Crystal  Space group  Functional  Result
BaSr5Te6  C2/m  r2SCAN + spin-orbit coupling  σ/τ in the direction of maximum conductivity at zero doping and T = 900 K 0.00011 ×10¹⁸ per Ω m s; undoped σ/τ along the second-best conducting axis at 900 K 0.00011 ×10¹⁸ per Ω m s; electrical conductivity divided by relaxation time (undoped, third-best conducting axis, 900 K) 0.00011 ×10¹⁸ per Ω m s
AsPRu  Pmn21  HSE06 + spin-orbit coupling  relaxation-time-normalized electrical conductivity of the undoped crystal parallel to the a axis at 600 K 0.00062 ×10¹⁸ per Ω m s; relaxation-time-normalized electrical conductivity of the undoped crystal parallel to the a axis at 900 K 0.030 ×10¹⁸ per Ω m s; σ_b/τ (undoped, 600 K) 0.00061 ×10¹⁸ per Ω m s; σ_b/τ (undoped, 900 K) 0.029 ×10¹⁸ per Ω m s; undoped electrical conductivity over relaxation time along the c axis at 600 K 0.00052 ×10¹⁸ per Ω m s; undoped electrical conductivity over relaxation time along the c axis at 900 K 0.025 ×10¹⁸ per Ω m s